DFT results

ThPrB4C4 in #83; r2SCAN meta-GGA (remark: 4f moments left out); magnetic moment: 0.00 μB per formula unit